Simulation summary

TlPO2F2 [I4_1, #80] was studied in r2SCAN, where its magnetic moment per formula unit equals 0.00 μB.
Within LAK, YNi2B2C [I4/mmm] is found to have a magnetic moment of 0.1 μB/formula unit.
Within r2SCAN+rVV10, Cd2Mn3Te5 [Cm, #8] is found to have a total spin moment of 0.00 μB/formula unit.
Within r2SCAN, V2RhO5 [Cmcm, #63] (remark: another spin order may be lower) is found to have a magnetic moment per formula unit of 3.0 μB.
Within r2SCAN+rVV10, Ru4Co2MnNi [Amm2] (remark: another spin order may be lower) is found to have a net moment per formula unit of 5.48 μB.
TiTcO4 [Pnc2, #30] was studied in r2SCAN, where its magnetic moment equals 0.00 μB per formula unit.
Within r2SCAN+U, Li2FeBr4 [Cmmm, #65] is found to have a total magnetization of 0.00 μB per formula unit.
Within r2SCAN, MoCd4 [Im-3m, #229] (remark: another spin order may be lower) is found to have a net magnetic moment of 3.62 μB/formula unit.
Within r2SCAN+rVV10, Ba2Sb [I4/mmm, #139] is found to have a magnetic moment of 0.00 μB/formula unit.
FePd [C2/m, #12] was studied in r2SCAN, where its total magnetic moment per formula unit equals 3.4 μB.
Within r2SCAN+U, CrTiO3 [Pnma, #62] is found to have a total magnetic moment per formula unit of 0.00 μB.
Within r2SCAN+rVV10, B19 AuCd [Pmma, #51] is found to have a magnetic moment of 0.00 μB per formula unit.
Fe2CoPt [Cmcm, #63] was studied in r2SCAN (remark: another spin order may be lower), where its net magnetic moment equals 8.11 μB/formula unit.
Within r2SCAN+rVV10, chalcopyrite LiGaTe2 is found to have a magnetic moment of 0.00 μB/formula unit.
ScNiRuSn [F-43m] was studied in r2SCAN, where its magnetic moment equals 0.99 μB per formula unit.
Within r2SCAN+U, RbBa2Ni2F11 [I4/mmm, #139] is found to have a total spin moment per formula unit of 0.00 μB.
Within r2SCAN, Ti2C [Fd-3m, #227] is found to have a magnetic moment per formula unit of 0.00 μB.
MgGa6GeP8 [I-42m, #121] was studied in r2SCAN, where its total spin moment per formula unit equals 0.00 μB.
AgIn3Sb2Te2 [Fmm2, #42] was studied in HSE06+D3, where its net moment equals 0.00 μB/formula unit.
Nb4O5 [Cmmm, #65] was studied in r2SCAN, where its net magnetisation per formula unit equals 0.00 μB.
Within r2SCAN, YHf3N4 [Cmmm, #65] is found to have a net magnetic moment of 0.00 μB per formula unit.
Within r2SCAN+rVV10, MoNi3As3 [Pbcm] is found to have a magnetic moment of 0.00 μB per formula unit.
Within HSE06, Ba3Bi2O8 [R-3m] is found to have a magnetic moment of 0.00 μB/formula unit.
Within HSEsol, C15 TaCo2 [Fd-3m] (remark: in its own antiferromagnetic order) is found to have a total magnetization of 0.00 μB per formula unit.
Within r2SCAN+rVV10, SrIr2P2 [P3_221, #154] is found to have a net moment of 0.00 μB/formula unit.
Within r2SCAN+rVV10, pseudobrookite Sc2TiO5 is found to have a total spin moment of 0.00 μB/formula unit.
Within r2SCAN, La3Os [Pnma, #62] is found to have a net moment of 0.00 μB/formula unit.
Within r2SCAN, CrB-type CaSi is found to have a total magnetic moment per formula unit of 0.00 μB.
CaFeAuSi2 [I-4m2, #119] was studied in PBEsol (remark: not the ground state), where its total spin moment per formula unit equals 1.64 μB.
Within r2SCAN, ThHf4N6 [Cmcm] is found to have a total magnetic moment of 0.00 μB/formula unit.
Zn2CoMnO4 [P3m1, #156] was studied in r2SCAN+U, where its total magnetic moment equals 0.00 μB/formula unit.
Within PBE, C38-type MnAlGe is found to have a total magnetic moment of 2.00 μB per formula unit.